Calculated properties

crystal  space group  theory  field gradient Vzz (Bi) [×10²¹ V/m²]  field gradient's asymmetry (Bi)  quadrupole coupling size (Bi) [MHz]  highest NQR line (Bi) [MHz]  field gradient Vzz (Po) [×10²¹ V/m²]  field gradient's asymmetry (Po)
BiPoI  P3m1, trigonal  r2SCAN+rVV10  5.42  0.00  55.3  9.21  -0.81  0.00